Simulation summary

Zr_Ni at the NiSi(100)/Si(111) interface, 1.3×10¹⁴ cm⁻² / DFT (r2SCAN) (remark: another sort of site lies lower; an idealized interface; this method failed its lab check) / n-SBH shift relative to the undoped interface: 0.08 eV
substitutional Al on the Si site at the type-B CoSi$_2$/Si(111) interface, 0.65×10¹⁴ cm⁻² / DFT (r2SCAN) (remark: an idealized interface; this method failed its lab check) / n-SBH shift relative to the undoped interface: 0.00 eV
Ti$_5$Si$_3$(0001)/Si(111) interface with Ge substituted for Si, 1.95×10¹⁴ cm⁻² / DFT (r2SCAN) (remark: another sort of site lies lower; an idealized interface; this method failed its lab check) / n-SBH shift relative to the undoped interface: -0.02 eV
W substituting for Ti at the TiN(001)/In$_{0.5}$Ga$_{0.5}$As(001) interface, 0.72×10¹⁴ cm⁻² / DFT (r2SCAN) (remark: the Fermi level reaches a band edge; an idealized interface; this method failed its lab check on Si and Ge) / n-SBH shift relative to the undoped interface: -0.05 eV